compound & symmetry & functional & result \\
\hline
BaCuIn3 & I4mm, tetragonal & r2SCAN meta-GGA & λep 0.39; percentage of the electron-phonon coupling constant λ from the three lowest branches 31 %; superconducting Tc 0.13 K; superconducting Tc from anisotropic theory 0.13 K; Tc (McMillan) 0.15 K; Allen-Dynes superconducting critical temperature 0.15 K \\
titanium silicon carbide MAX phase & - & r2SCAN meta-GGA & λep 0.39; percentage of the electron-phonon coupling constant λ from the three lowest branches 32 %; superconducting Tc 0.39 K; superconducting Tc from anisotropic theory 0.70 K; Tc (McMillan) 0.47 K; Allen-Dynes superconducting critical temperature 0.48 K \\
VWMo6 & P4/mmm, tetragonal & PBEsol + SOC & λep 0.31; percentage of the electron-phonon coupling constant λ from the three lowest branches 12 %; superconducting Tc 0.00 K; superconducting Tc from anisotropic theory 0.00 K; phonon-enhanced Sommerfeld coefficient 13 mJ/(K² mol of formula units); Fermi-level density of states g(EF) summed over spin 0.51 per eV per atom \\
HP-LaPtSn & - & r2SCAN meta-GGA & λep 0.18; percentage of the electron-phonon coupling constant λ from the three lowest branches 23 %; superconducting Tc 0.00 K; superconducting Tc from anisotropic theory 0.00 K; phonon-enhanced Sommerfeld coefficient 2.1 mJ/(K² mol of formula units); Fermi-level density of states g(EF) summed over spin 0.25 per eV per atom \\
Fe7Co & P4/mmm, tetragonal & DFT (PBEsol) & λep (minority spin) 0.25; transport e-ph coupling strength of minority-spin electrons 0.27 \\
Nb3Au2 & I4/mmm, tetragonal & r2SCAN meta-GGA & λep 0.49; percentage of the electron-phonon coupling constant λ from the three lowest branches 25 %; superconducting Tc 1.1 K; superconducting Tc from anisotropic theory 1.3 K; Tc (McMillan) 1.2 K; Allen-Dynes superconducting critical temperature 1.3 K \\